First-principles data

We ran r2SCAN+rVV10 on a film of AgCl(111) on GaAs(111)B, coincidence cell 3 and found that its work of separation is 0.911 J/m², its shortest distance across the interface is 2.33 Å and its interface dipole Δ is 0.476 eV.
When Ag(001)/rock salt-type NaCl(001) is calculated with r2SCAN+rVV10 (remark: this method failed a lab check: a work of adhesion's change between two substrates), the work of separation is 0.39 J/m², the Wad (capped at 2γ_metal) is 0.39 J/m² and the θc is 134 degrees.
When a film of Mo(110) on monoclinic HfO2(10-1) is calculated with r2SCAN+rVV10 (remark: this method failed a lab check: work of separation), the work of separation is 1.81 J/m².
When R-3m B(11-20) on Pm-3m ScF3(110) is calculated with r2SCAN+rVV10, the work of separation is 1.20 J/m², the shortest distance across the interface is 1.46 Å and the interface dipole Δ is -1.57 eV.
We ran r2SCAN+rVV10 on a film of Cu3AsS4(010) on hexagonal Si3N4(10-10) and found that its work of separation is 1.36 J/m², its shortest distance across the interface is 1.70 Å and its interface dipole Δ is -0.510 eV.
We ran r2SCAN+rVV10 on a film of CaMoO4(001) on monoclinic HfZrO4(001) [ferroelectric hafnia (100)] and found that its work of separation is 2.19 J/m², its shortest distance across the interface is 2.21 Å and its interface dipole Δ is -0.81 eV.
We ran r2SCAN+rVV10 on Fd-3m LuRh2(111) on Fm-3m Cu(111), fit 2 and found that its work of separation is 3.42 J/m², its shortest distance across the interface is 2.40 Å and its work function difference (LuRh2 minus Cu) is 0.302 eV.
We ran r2SCAN+rVV10 on a film of AlSb(111)B on Sb2Te3(0001) and found that its work of separation is 0.422 J/m² and its shortest distance across the interface is 2.68 Å.